rVV10 predicts that GeZr2S3Se3 (P3m1) ((10-10) plane strained biaxially by +1.5%) has a lowest optical phonon at the zone centre (negative if imaginary) of 18.43 cm⁻¹.
r²SCAN gives KRu2P2 (I4/mmm) an energy of formation of -0.74 eV/atom.
HSE gives KAg2HfF8 (P-1) a calculated band gap of 1.24 eV.
r²SCAN gives La2Y2Ge2N (I4/mmm) an electrons per atom (filled shells, Ge 4s) of 1.4, a band centre from the Fermi level (filled shells, Ge 4s) of -8.15 eV, an electrons per atom (filled shells, Ge 4p) of 3.2, a band centre from the Fermi level (filled shells, Ge 4p) of -1.91 eV, an electrons per atom (filled shells, N 2p) of 4.1 and a band centre from the Fermi level (filled shells, N 2p) of -3.64 eV.
r²SCAN+U gives Rb2FeF4 (I4/mmm) an electron density of states mass of 0.51 m_e, an effective density of conduction states at 300 K of 9e+18 per cm³, a distance to the next conduction band of its spin of 0.48 eV, a hole density of states mass of 23 m_e, an effective density of valence states at 300 K of 2.8e+21 per cm³ and a distance to the next valence band of its spin of 1.84 eV.
r²SCAN predicts that Mg5CdO6 (C2/m) has a mean longitudinal polar phonon of 77 meV.
r²SCAN with spin–orbit coupling predicts that p-type transport in Sr2CuInO3S (P4/nmm) (remark: The undoped crystal's own electrons and holes change the coefficient by 10 μV/K or more up to 10¹⁸ per cm³ at 900 K, and the second set's often at heavier doping and lower temperature too. Those values hang on the gap, and on giving electrons and holes the same relaxation time. r2SCAN usually makes a gap too narrow. HSE06 gives these bands a gap of 2.00 eV) has a Seebeck coefficient at 300 K (doping 1e+18 per cm³) of 603 μV/K, a Seebeck coefficient at 300 K (doping 1e+19 per cm³) of 406 μV/K, a Seebeck coefficient at 300 K (doping 1e+20 per cm³) of 214 μV/K and a Seebeck coefficient at 300 K (doping 1e+21 per cm³) of 46 μV/K.
r²SCAN+U predicts that Y3Fe3Sc2O12 (Ia-3d) has a largest atomic moment of 3.76 μB, a magnetisation of 0.00 T and a lead of parallel spins over the best other order of -15 meV per magnetic atom.
HSE predicts that LaGaSe2 (Cm) has an electronic permittivity of 11.2, a refractive index of 3.34, a birefringence of 0.321, a reflectance below the gap of 0.291 and an electronic polarisability of 18.2 Å³ per formula unit.
r²SCAN gives AgZn2GaO4 (I-42m) an electron Frohlich coupling of 0.677, an electron polaron binding of 41 meV, an electron polaron mass of 0.21 m_e, a hole Frohlich coupling of 2.95, a hole polaron binding of 182 meV and a hole polaron mass of 6.3 m_e.
r²SCAN gives Nb4CTe5 (C2/m) an elastic constant (C44) of 36.9 GPa, an elastic constant (C55) of 32.3 GPa, an elastic constant (C66) of 37.1 GPa, an elastic constant (C15) of -2.8 GPa, an elastic constant (C25) of -9.1 GPa and an elastic constant (C35) of -15.5 GPa.
r²SCAN predicts that Sc3RuPt2 (P-3m1) has a resistivity times mean free path along worst axis of 9.78 ×10⁻¹⁶ Ω m².
r²SCAN+U predicts that KPuMo2O8 (P-3m1) has a magnetisation of 0.25 T.
r²SCAN with HSE06 band edges predicts that the Vac_Te defect in PbTeO3 (P41) (remark: further charges may be stable) has a transition level above valence band (+1/0) of 1.57 eV, a transition level below conduction band (+1/0) of 2.25 eV, a transition level above valence band (0/-2) of 1.65 eV, a transition level below conduction band (0/-2) of 2.18 eV, a transition level above valence band (-2/-4) of 2.08 eV and a transition level below conduction band (-2/-4) of 1.74 eV.
r²SCAN+rVV10 gives CdBiP (C2) (remark: without scattering by electrons) a lattice thermal conductivity along a at 300 K by the Boltzmann equation in r2SCAN of 1.91 W/(m K), a lattice thermal conductivity along b at 300 K by the Boltzmann equation in r2SCAN of 1.26 W/(m K), a lattice thermal conductivity along c at 300 K by the Boltzmann equation in r2SCAN of 2.05 W/(m K), a mean lattice thermal conductivity with one isotope of each element at 300 K by the Boltzmann equation in r2SCAN of 1.66 W/(m K) and a lattice thermal conductivity in its best direction at 300 K by the Boltzmann equation in r2SCAN of 2.21 W/(m K).
r²SCAN with HSE06 band edges gives the Vac_O defect in Li4Ta3NbO12 (R3) (Wyckoff position 9b at (0.05, 0.34, 0.61)) (remark: further charges may be stable) a unpaired electrons (charge +2) of 0.00 and a unpaired electrons (charge +1) of 1.
HSE06 with spin–orbit coupling gives Cd4Te3S (Pmm2) a undoped conductivity over relaxation time (a, 600 K) of 4.8e-05 ×10¹⁸ per Ω m s, a undoped conductivity over relaxation time (a, 900 K) of 0.0038 ×10¹⁸ per Ω m s, a undoped conductivity over relaxation time (b, 600 K) of 3.3e-05 ×10¹⁸ per Ω m s, a undoped conductivity over relaxation time (b, 900 K) of 0.0027 ×10¹⁸ per Ω m s, a undoped conductivity over relaxation time (c, 600 K) of 3.8e-05 ×10¹⁸ per Ω m s and a undoped conductivity over relaxation time (c, 900 K) of 0.0031 ×10¹⁸ per Ω m s.
HSE06 with spin–orbit coupling gives Ta2Pt3S8 (Pbam) a undoped carriers of each sign (600 K) of 1.8e+15 per cm³ and a undoped carriers of each sign (900 K) of 1.4e+17 per cm³.
r²SCAN gives Co3IrPt4 (Pmma) a volume of 13.8 Å³/atom.
r²SCAN gives Sc2MgAu4Al (R-3m) a quadrupole coupling size (Mg) of 1.92 MHz, a highest NQR line (Mg) of 0.576 MHz, a field gradient Vzz (Al) of -0.28 ×10²¹ V/m², a field gradient's asymmetry (Al) of 0.00, a quadrupole coupling size (Al) of 1.00 MHz and a highest NQR line (Al) of 0.301 MHz.
r²SCAN with HSE06 band edges gives the Vac_Bi defect in Bi6MgO8(SO4)2 (C2) (Wyckoff 4c, x = 0.16, y = 0.58, z = 0.99, in the chemical potential limit that most favors the defect) a formation energy with Fermi level at valence band top (charge +2) of 1.67 eV, a formation energy with Fermi level at valence band top (charge +1) of 2.62 eV, a formation energy with Fermi level at valence band top (charge 0) of 3.66 eV, a formation energy with Fermi level at valence band top (charge -2) of 6.79 eV and a formation energy with Fermi level at valence band top (charge -3) of 8.49 eV.
r²SCAN with spin–orbit coupling predicts that electron carriers in Sr2TiSnO6 (C2/m) has a Seebeck coefficient at 600 K (doping 1e+18 per cm³) of -833 μV/K, a Seebeck coefficient at 600 K (doping 1e+19 per cm³) of -635 μV/K, a Seebeck coefficient at 600 K (doping 1e+20 per cm³) of -440 μV/K and a Seebeck coefficient at 600 K (doping 1e+21 per cm³) of -259 μV/K.
TASK gives Sr2CrNbO6 (C2/m) (remark: not the ground state) a net moment of 0.30 μB/atom.
r²SCAN predicts that Zr4GaC3 (P63/mmc) has a states at the Fermi level per eV per atom of its element (Zr 4d) of 0.26, a states at the Fermi level per eV per atom of its element (Ga 4s) of 0.022, a states at the Fermi level per eV per atom of its element (Ga 4p) of 0.19 and a states at the Fermi level per eV per atom of its element (C 2p) of 0.037.